According to r2SCAN+rVV10, europium oxyhydroxide in No. 31 has a unit cell volume (8 atoms) of 91.92 Å³.

At the r2SCANh level, Li2TiMoO6 in R3 shows a unit cell volume (hexagonal axes) of 298.2 Å³ and a number of formula units Z of 3.

According to PBEsol, ScCsTe₂ in No. 194 has a unit cell volume (8 atoms) of 275.9 Å³ and a volume per atom of 34.48 Å³.

At the PBEsol level, Na₃CaS₂O₈F in No. 23 shows a unit cell volume (30 atoms) of 410.4 Å³.